Formula & Symmetry & Theory & Unit cell volume (11 atoms) [Å³] \\
\hline
Ag2 Ca3 P4 Sn2 & P$\bar{3}$m1, no. 164 & r²SCAN+rVV10 & 258.3 \\